Simulation summary

With mBEEF, we obtain for MgAg2SiSe4 [I-42m] a conduction-band effective mass of 0.19 m_e.
With GGA-PBEsol, we obtain for Pb2CdS2Se [P3m1] (remark: doubtful) a conduction-band effective mass of 0.15 m_e.
With r2SCAN+rVV10, we obtain for Sb3NS3 [P63/m] a conduction-band effective mass of 0.15 m_e.
With r2SCAN meta-GGA, we obtain for monoclinic SrAl2As2 [P2/m, no. 10] a conduction-band effective mass of 0.33 m_e.
Calculations on orthorhombic RbPaSnS4 [Imma, no. 74] with r2SCAN+rVV10 yield a conduction-band effective mass of 4.70 m_e.
Calculations on CaZrSi2O7 [C2] with r2SCAN meta-GGA yield a conduction-band effective mass of 3.60 m_e.
Calculations on C10H8N6 [P21] with LAK (remark: doubtful) yield a conduction-band effective mass of 3.46 m_e.
Calculations on orthorhombic B2SbP [Pmc21, no. 26] with PBEsol+D3(BJ) (remark: doubtful: the gap is so narrow that the bands may be inverted) yield a conduction-band effective mass of 0.28 m_e.
With r2SCAN meta-GGA, we obtain for MgAl2O4 spinel [Fd-3m] a conduction-band effective mass of 0.40 m_e.
With r2SCAN+rVV10, we obtain for triclinic C9H12N4O4S [P-1, no. 2] a conduction-band effective mass of 6.90 m_e.
With r2SCAN+U+rVV10, we obtain for hexagonal NH4VBr3 [P63, no. 173] a conduction-band effective mass of 6.00 m_e.
With r2SCAN+rVV10, we obtain for rhombohedral MnP2S6 [R3, no. 146] a conduction-band effective mass of 2.10 m_e.
Calculations on CaHf4N6 [Cmcm] with r2SCAN meta-GGA yield a conduction-band effective mass of 0.69 m_e.
Calculations on cubic Ba4S3Se [Pm-3m, no. 221] with SCAN+rVV10 yield a conduction-band effective mass of 0.43 m_e.
Calculations on triclinic C7H5NO5 [P-1, no. 2] with rVV10 (remark: doubtful) yield a conduction-band effective mass of 3.39 m_e.
Calculations on hexagonal Cs2RbBi [P63/mmc, no. 194] with r2SCAN+rVV10 yield a conduction-band effective mass of 0.17 m_e.